We ran LDA (VWN) on trigonal Y3AgIr2 in P-3m1 (remark: doubtful: it includes the strain energy of another functional's geometry) and found that its enthalpy of mixing ΔH_mix from the Pm-3m end members YIr and YAg is -48.32 meV/atom.